crystalline V3HfN4/a-HfO2 interface by r²SCAN with HSE06 band edges (remark: a learned potential made the glass; doubtful) => hole injection barrier 4.28 eV
BaV6S8 (R-3, #148) by r2SCAN => free-carrier plasma frequency 1.54 eV, rms band velocity at the Fermi level 1.78 ×10⁵ m/s, product of resistivity and mean free path 37.7 ×10⁻¹⁶ Ω m², smallest intraband plasma frequency 1.44 eV, largest intraband plasma frequency 1.60 eV, ρ0λ along the best axis 36.5 ×10⁻¹⁶ Ω m²
Sc6Se5S (C2/m, #12) by r2SCAN => elastic modulus c44 62.6 GPa, elastic modulus c55 62.8 GPa, elastic modulus c66 48.7 GPa, elastic modulus c15 -13.7 GPa, elastic modulus c25 13.6 GPa, elastic modulus c35 0.9 GPa
yttrium vanadate (Cmcm, #63), O-site F (F_{O}), on the 8f position with (x, y, z) = (0, 0.26, 0.06) by r²SCAN with HSE06 band edges (remark: further charges may be stable) => zero-phonon line for hole capture in charge state 0 3.48 eV, mean phonon energy Eph for capture of a hole by the 0 charge state 79 meV, PL peak position for radiative hole capture by the 0 charge state 2.33 eV
DyPo (Fm-3m, #225) by r²SCAN+rVV10 => imaginary part of the interband dielectric function at 0.5 eV 11, imaginary part of the interband dielectric function at 0.75 eV 5.6, imaginary part of the interband dielectric function at 1 eV 4.5, imaginary part of the interband dielectric function at 1.25 eV 3.9, imaginary part of the interband dielectric function at 1.5 eV 4.1, imaginary part of the interband dielectric function at 2 eV 3.5
RhPdPtSb (P4/nmm) by r2SCAN => Rh–Sb nearest-neighbor distance 2.70 angstrom, Pd–Pt nearest-neighbor distance 2.77 angstrom
Yb4Rh7As6 (Im-3m, #229) by r2SCAN => Re εr at 633 nm wavelength 0.63, imaginary part of the dielectric function at 633 nm 17
C5RuSe5 (C2/c, #15) by LDA => calculated direct gap Eg,dir 1.261 eV